First-principles data

NaLiTa2O6 (R3) by PBE => cell volume V (hexagonal axes) 350.6 Å³, number of atoms in the cell 30
Hf4AsSnN2 (P-6m2, #187) by r²SCAN => conventional cell volume 127.9 Å³, number of atoms in the cell 8
Ba2AgAs (R-3m, #166) by r²SCAN+rVV10 => unit cell volume (hexagonal axes, 12 atoms) 468.0 Å³, volume per atom 39.00 Å³
SrAlO(BO3) (Pccn, #56) by PBEsol => volume of the conventional unit cell (Z = 8) 765.5 Å³, volume per atom 13.67 Å³
Au2O3 (Fdd2) by PBE => unit-cell volume 558.8 Å³, number of formula units Z 8, volume per atom 13.97 Å³
Ti6Fe4ZnIn (I4/mmm, #139) by PBEsol => unit-cell volume 332.9 Å³, number of atoms in the cell 24
CePt (Cmcm, #63) by PET-OMat-S (machine-learned potential) => unit cell volume 188.8 Å³, number of formula units Z 4
LaPd2Ga (R-3m, #166) by r²SCAN-L => cell volume V (hexagonal axes) 250.9 Å³, number of atoms in the cell 12, volume per atom 20.91 Å³
Mn3Fe3Si2P (P-62m, #189) by r²SCAN => volume of the conventional unit cell (Z = 1) 105.9 Å³, volume per atom 11.77 Å³
Ca2MnBiO6 (C2/m, #12) by r²SCAN => volume of the unit cell (Z = 2) 249.0 Å³
CsLiMnI4 (P21/m, #11) by r²SCAN+U+rVV10 => volume of the conventional unit cell 554.8 Å³, number of atoms in the cell 14
SnSi4Ge5 (I-4, #82) by r²SCAN => unit cell volume 450.9 Å³, number of formula units Z 2